[DFT-PBEsol] PdCd [Pm3̄m, No. 221]: D(E) averaged from about 0.2 eV below to about 0.2 eV above EF = 0.398 states/eV per atom, single-crystal elastic constant C11 = 133.7 GPa, single-crystal elastic constant C12 = 142.9 GPa, single-crystal elastic constant C44 = 80.35 GPa
[r2SCAN+U] AgFe(SeO4)2 [C2/m], at 300 K: median speed of heat-carrying phonons = 2.0 km s⁻¹